First-principles data

SrCaMgGa (F-43m)
functional: OFR2
cell volume: 454.7 Å³
number of formula units Z: 4
volume per atom: 28.42 Å³

GaMg$_2$SbN$_4$ (Pm)
functional: DFT (PBEsol)
cell volume (8 atoms): 103.7 Å³
volume per atom: 12.96 Å³